Simulation summary

Q: What does a dielectric-dependent hybrid+SOC give for a Ba$_x$Pb$_{1-x}$TiO$_3$ (x = 0.5)/YAl$_x$In$_{1-x}$O$_3$ (x = 0.25) heterostructure, pseudomorphic on KTaO$_3$(001)?
A: The valence band lineup (Ba$_{0.5}$Pb$_{0.5}$TiO$_3$ measured from YAl$_{0.25}$In$_{0.75}$O$_3$) is 0.756 eV, the theoretical band gap of Ba$_{0.5}$Pb$_{0.5}$TiO$_3$ is 2.585 eV and the theoretical band gap of YAl$_{0.25}$In$_{0.75}$O$_3$ is 5.266 eV.